Sn2Ge2S3Se in Cm / r2SCAN (remark: doubtful: it relaxed to a cell whose proportions differ from the given one's by over 8%) / unit cell volume 389.2 Å³ / number of formula units Z 2
HfCu3S4 in P-43m / MACE-MPA-0 (machine-learned potential) / unit cell volume (8 atoms) 167.5 Å³
Li2Au in R3m / PBE / volume of the conventional unit cell (hexagonal axes) 155.8 Å³ / number of formula units Z 3
SnGe in F-43m / GFN1-xTB (tight binding) / unit cell volume (8 atoms) 226.1 Å³
Au4In7Pd in P-43m / PBEsol / volume of the unit cell 269.3 Å³ / number of atoms in the cell 12
Zr3CuAu2Ga3Sn3 in P-1 / r2SCAN / unit cell volume 225.7 Å³ / number of formula units Z 1
Mo5B2Si (T2) / r2SCAN / unit cell volume (Z = 4) 403.6 Å³ / volume per atom 12.61 Å³
Fe3Co3Pb2C2 in Pmmm / PBEsol / volume of the conventional unit cell 114.9 Å³ / number of formula units Z 1 / volume per atom 11.49 Å³
orthorhombic I in Cmce / HSE06 / unit-cell volume (8 atoms) 392.7 Å³ / volume per atom 49.09 Å³
InGa5BAs7 in R3m / PBEsol / unit cell volume (hexagonal axes, Z = 3) 928.4 Å³ / volume per atom 22.10 Å³
CdAl2 in P-3m1 / LDA / cell volume (Z = 1) 53.01 Å³
HfZrZnIn in I4/mmm / r2SCAN+D3(BJ)-ATM / unit cell volume (Z = 4) 313.4 Å³
C6H5BrN2 in P-1 / r2SCAN+D4 / cell volume (28 atoms) 343.5 Å³
NiSn in P6_3/mmc / LDA / unit cell volume 64.99 Å³ / number of formula units Z 2
Ba15CdPt8O24 in Pm / r2SCAN / cell volume 837.1 Å³ / number of atoms in the cell 48
ellisite (Tl3AsS3) / PBEsol / volume of the unit cell (hexagonal axes) 538.3 Å³ / number of formula units Z 3
Cm3NbO7 in C222_1 / r2SCAN / unit-cell volume (44 atoms) 635.8 Å³
MnSn2I6 in P-31m / r2SCAN+U+rVV10 / unit cell volume 349.4 Å³ / number of atoms in the cell 9
Ca2MgPtPd in Imm2 / PBE / cell volume 227.6 Å³ / number of formula units Z 2
RbCdAsO4 in R-3 / r2SCAN / volume of the unit cell (hexagonal axes, 42 atoms) 747.6 Å³
Ag3Hg2In3Se8 in P-4 / r2SCAN / unit cell volume (Z = 1) 454.9 Å³
Sr3AcMnFeTi2O12 in I41/amd / r2SCAN / volume of the unit cell (Z = 8) 1904 Å³ / volume per atom 11.90 Å³
Ni20B6As3 in Fm-3m / r2SCAN / cell volume V 1139 Å³ / number of formula units Z 4 / volume per atom 9.820 Å³
Cu3Si (tricopper silicide) in P4/mmm / PBEsol / cell volume 46.14 Å³ / number of formula units Z 1
K3Sb (potassium antimonide) in P6_3/mmc / PBE+D3(BJ) / unit cell volume (Z = 2) 336.4 Å³
A15 Cr3Ir / PBEsol / volume of the conventional unit cell 96.80 Å³ / number of atoms in the cell 8
Pb2(VO)3(SeO3)5 in Pnma / revPBE (remark: it relaxed far from the starting structure) / unit cell volume 1883 Å³ / number of formula units Z 4
Cs2Ag4Cl4IBr in Pm / PET-OMat-S (machine-learned potential) / volume of the conventional unit cell (12 atoms) 427.0 Å³
SrAl2Te4 in P4/nbm / r2SCAN / cell volume V 473.6 Å³ / number of formula units Z 2
CdHgTe2 in Pmn2_1 / PBEsol / cell volume 291.1 Å³ / number of formula units Z 2
LiVOsSn in F-43m / LDA / unit cell volume (16 atoms) 226.7 Å³
SrIn2S4 in Cccm / r2SCAN / volume of the unit cell (Z = 4) 735.3 Å³